Calculated properties

Ag4TeSe in P4mm, No. 99
functional: HSE06
conventional cell volume (6 atoms): 171.5 Å³
volume per atom: 28.58 Å³

NbNi in Pmma
functional: PBEsol
conventional cell volume (Z = 2): 55.11 Å³
volume per atom: 13.78 Å³

Ag2Hg4B2Se3S5 in P1, No. 1
functional: r2SCAN
conventional cell volume: 352.5 Å³
number of formula units Z: 1

half-Heusler NbRuSb in F-43m
functional: r2SCANh
conventional cell volume (Z = 4): 231.4 Å³
volume per atom: 19.29 Å³